Computed values

compound & space group & functional & result \\
\hline
ordered Sr$_{1.5}$Ca$_{0.5}$NCl & #8 & DFT-r2SCAN & formation energy relative to the convex hull 13 meV per atom; E$_{coh}$ per atom 4.16 eV per atom; mass per unit volume 3.79 g/cm^3 \\
HgCo(SeCN)$_4$ & #82 & DFT-r2SCAN & formation energy relative to the convex hull 357 meV per atom; E$_{coh}$ per atom 4.39 eV per atom; mass per unit volume 3.65 g/cm^3; formation energy E$_f$ calculated with spin–orbit coupling (SOC) 0.242 eV per atom \\
Cu$_3$(TeO$_3$)$_2$Cl$_2$ & #12 & r2SCAN+rVV10 & formation energy relative to the convex hull 21 meV per atom; E$_{coh}$ per atom 3.80 eV per atom; mass per unit volume 4.75 g/cm^3; formation energy E$_f$ calculated with spin–orbit coupling (SOC) -0.938 eV per atom \\
C$_{14}$H$_{15}$N$_3$OS$_2$ & #2 & r2SCAN+rVV10 & formation energy relative to the convex hull 184 meV per atom; E$_{coh}$ per atom 4.85 eV per atom; mass per unit volume 1.52 g/cm^3 \\